Calculated properties

r2SCAN+U run on Mn1 O5 Si1 Ti1 (#2) finished: frequency of the softest optical mode at the Brillouin-zone center = 75 1/cm
r2SCAN+U run on Mn5 O12 V4 (#15) finished: frequency of the softest optical mode at the Brillouin-zone center = 92 1/cm
r2SCAN+U run on Gd2 O12 W3 (#60) finished: frequency of the softest optical mode at the Brillouin-zone center = 27 1/cm